- CsBiTe2 (P63/mmc): the RPA on formation and cohesion (on r²SCAN's orbitals) random-phase-approximation (RPA) formation energy -0.71 eV per atom